Calculated properties

ScLiSe$_{2}$ (space group P$\bar{3}$m1) / WC / theoretical bandgap energy: 0.9 eV
Zr3Si2 on InP(110) / r2SCAN with HSE06 band edges (remark: this method failed its lab check) / electron barrier height: 0.30 eV / hole barrier height: 1.04 eV
Hf$_{2}$TiS$_{6}$ (space group C2/m) / r2SCAN+rVV10 / mean onsite force constant of the hafnium atoms: 191 N/m / mean onsite force constant of the titanium atoms: 131 N/m / mean onsite force constant of the sulfur atoms: 137 N/m
LaMnAsO6 (space group P312) / r²SCAN / cell volume per atom: 12 A^3/atom
LiTiIrSi (space group F$\bar{4}$3m) / r²SCAN / energy above the convex hull: 0.0 meV atom⁻¹ / cohesive energy: 5.43 eV/atom / ρ$_{calc}$: 8.65 g/cm^3 / formation energy per atom including spin-orbit coupling: -0.912 eV/atom
BaCu$_{2}$Al (space group R$\bar{3}$m), +2.25% strain along [0001], no Poisson relaxation / PET-MAD-S 1.6 (machine-learned potential) (remark: doubtful: a control may not isolate what it is meant to, or may not be quite as described; without LO-TO splitting) / top zone-centre optical mode: 301 cm^-1
TiNbPd$_{2}$ (space group P4/mmm) / r²SCAN / absorption cross section per unit volume of a small sphere in water from 400 to 700 nm: 17 μm²/μm³ / absorption cross section per unit volume of a small sphere in water from 700 to 1350 nm: 3.8 μm²/μm³
La$_{3}$RhO$_{7}$ (space group Cmcm) / r2SCAN shifted to the HSE06 gap / theoretical onset–gap separation (E$_{onset}$ − E$_{gap}$): 0.26 eV / absorption threshold for vertical transitions at α = 10 μm⁻¹: 1.32 eV / direct contribution to the absorption coefficient at 589 nm: 9.4 per μm / ideal solar cell efficiency η (thickness L = 0.5 μm, direct absorption): 23.5 %